Simulation summary

DFT-PBEsol predicts that Rb2MnHgCl6 [I4/mmm] (remark: not the ground state) has a maximum local spin moment of 4.282 Bohr magnetons. DFT (r2SCAN) predicts that Ge3Si13 [P1] (remark: signs depend on the cell's orientation) has an ionic contribution to the electro-optic coefficient r33 of 0.00 pm/V, an ionic contribution to the electro-optic coefficient r22 of 0.00 pm/V, an ionic contribution to the electro-optic coefficient r11 of -0.01 pm/V, an ionic contribution to the electro-optic coefficient r43 of 0.00 pm/V, an ionic contribution to the electro-optic coefficient r32 of -0.01 pm/V and an ionic contribution to the electro-optic coefficient r13 of 0.00 pm/V.